First-principles data

HISS gives tetragonal Cl₅MnNa₃ (space group I4/mcm, No. 140) (remark: without LO-TO splitting) a highest optical phonon frequency at Γ of 329 cm⁻¹.
r2SCAN+D3(BJ) gives a platinum-on-arsenic substitution (Pt_As) in monoclinic AsS₂Sb₂ (space group C2/m, No. 12) (site fraction 1/6) a lattice parameter along the a axis of 10.95 Å, a unit-cell parameter b of 3.940 Å, a c of 12.18 Å, a ⟨d⟩ from the doped site to its 3 NNs of 2.592 Å and a ΔV_atom/V_atom of -2.479 %.
DFT (PBEsol) predicts that Ti3ZnAl2 (space group P4/mmm) has a bulk resistivity at room temperature of 25.7 uOhm cm.
r2SCAN meta-GGA gives Cr2Ir (space group Fd-3m) a calculated band gap with SOC of 0.00 eV.
r2SCAN meta-GGA gives Sc2TiSnN (space group P4/mmm) a position of the reflectivity dip of 480 nm and a reflectivity at the bottom of the spectral dip of 36 %.
r2SCAN meta-GGA predicts that hexagonal Pd₃Sn₂Sr (space group P6/mmm, No. 191) has a bare intraband plasma frequency ħω_p of 4.86 eV, a minimum principal-axis bare plasma energy ħω_p,min of 3.65 eV, a lowest plasmon energy ħω_pl of 12.92 eV, a Q_LSP (−ε′/ε″) at 633 nm of 0.36, a solar absorptance of an opaque sample of 42 % and a VLT (10 nm film) of 40 %.
r2SCAN meta-GGA predicts that tetragonal SiTe₄Zn₂ (space group I4̄2m, No. 121) has a cell volume per atom of 30.6 A^3/atom.
r2SCAN meta-GGA predicts that GaAlSb2 (space group Pmm2) has a lowest optical phonon frequency at Γ (imaginary shown as negative) of 47.35 cm⁻¹.
r2SCAN meta-GGA gives MnRhPd6 (space group C2/m) a μ_0M of 0.25 T and a spin polarization at the Fermi level of -50 %.
DFT (PBEsol) predicts that D03 triiron aluminide has a λ_ep (minority spin) of 0.39 and a minority-spin transport electron-phonon coupling constant of 0.40.
HISS gives hexagonal HfMoSi (space group P6̄2m, No. 189) a calculated band gap of 0.00 eV.
r2SCAN+rVV10 predicts that rhombohedral AsCa₂P (space group R3m, No. 160) has an E_hull of 87 meV atom⁻¹, a cohesion energy of 3.96 eV per atom and a density of 3.06 g/cm3.